Calculated properties

BaBi2O6 (#70) by r2SCAN shifted to the HSE06 gap → theoretical onset above band gap 0.57 eV, onset of direct absorption at 10 per μm 3.54 eV, direct absorption at 589 nm 0.00 per μm, efficiency of an ideal solar cell 0.5 μm thick by direct absorption 6.3 %
Zr3TaN4 (#221) by r2SCAN → shear modulus 155 GPa, Young's modulus 394 GPa
Ti6CrSn2 (#189) by r2SCAN → states at the Fermi level per eV per atom of its element (Ti 3d) 0.52, states at the Fermi level per eV per atom of its element (Cr 3d) 0.17, states at the Fermi level per eV per atom of its element (Sn 5s) 0.006, states at the Fermi level per eV per atom of its element (Sn 5p) 0.10
Sc2RuZnC (#123), 99Ru Mössbauer resonance by r2SCAN → isomer shift against Ru metal (Ru) -0.01 mm/s, quadrupole coupling (Ru) -1.84 mm/s, field gradient Vzz (Ru) -23.8 ×10²¹ V/m², field gradient's asymmetry (Ru) 0.00